{"compound": "CSbZr2", "space_group": "#194", "method": "PBEsol", "bulk elastic modulus [GPa]": 144}
{"compound": "ScTe8Zr4", "space_group": "#166", "method": "r²SCAN+rVV10", "bulk elastic modulus [GPa]": 48}
{"compound": "C4HgMnN4Se4", "space_group": "#82", "method": "r2SCAN", "bulk elastic modulus [GPa]": 9}
{"compound": "La2MgPd3Sn4", "space_group": "#115", "method": "r2SCAN", "bulk elastic modulus [GPa]": 87}
{"compound": "BaO8Sb2Sn", "space_group": "#164", "method": "PBEsol", "bulk elastic modulus [GPa]": 60}
{"compound": "NaOSbSr2", "space_group": "#123", "method": "MACE-MPA-0 (machine-learned potential)", "bulk elastic modulus [GPa]": 44}
{"compound": "Al4AsBiSb2", "space_group": "#160", "method": "PBEsol", "bulk elastic modulus [GPa]": 54}
{"compound": "ErPdAl", "space_group": "P-62m", "method": "r2SCAN", "bulk elastic modulus [GPa]": 107}
{"compound": "C2N2NbTi3", "space_group": "#166", "method": "PET-MAD-S 1.6 (machine-learned potential)", "bulk elastic modulus [GPa]": 257}
{"compound": "ordered BaAg2In0.5Ga1.5", "space_group": "#115", "method": "r2SCAN", "bulk elastic modulus [GPa]": 54}
{"compound": "GaN3Sr3", "space_group": "#176", "method": "r2SCAN", "bulk elastic modulus [GPa]": 67}
{"compound": "double perovskite barium dysprosium niobate", "method": "r2SCAN", "bulk elastic modulus [GPa]": 151}
{"compound": "Cu2LaLuO2Se2", "space_group": "#99", "method": "PBEsol", "bulk elastic modulus [GPa]": 90}
{"compound": "Al3C4Sc5", "space_group": "#127", "method": "r2SCAN", "bulk elastic modulus [GPa]": 126}
{"compound": "CuLaO8W2", "space_group": "#2", "method": "r2SCAN", "bulk elastic modulus [GPa]": 86}
{"compound": "Zr3GeO8", "space_group": "I-42m", "method": "r2SCAN", "bulk elastic modulus [GPa]": 218}
{"compound": "SrAuZn2Ge", "space_group": "Fmm2", "method": "PBEsol", "bulk elastic modulus [GPa]": 74}
{"compound": "AlCu2Mo", "space_group": "#10", "method": "PBEsol", "bulk elastic modulus [GPa]": 169}
{"compound": "B4NbY", "space_group": "#191", "method": "r2SCAN", "bulk elastic modulus [GPa]": 225}
{"compound": "BaGa5Pt2", "space_group": "#71", "method": "r2SCAN", "bulk elastic modulus [GPa]": 72}
{"compound": "Nb5Pb2Te2Tl", "space_group": "#123", "method": "r²SCAN+rVV10", "bulk elastic modulus [GPa]": 58}
{"compound": "Li2BaSbP", "space_group": "I4mm", "method": "PBEsol", "remark": "doubtful: the cell is unstable against strain in DFT", "bulk elastic modulus [GPa]": 39}
{"compound": "Ir2LaZr2", "space_group": "#139", "method": "r2SCAN", "bulk elastic modulus [GPa]": 132}
{"compound": "AgMgZr2", "space_group": "#99", "method": "r2SCAN", "bulk elastic modulus [GPa]": 78}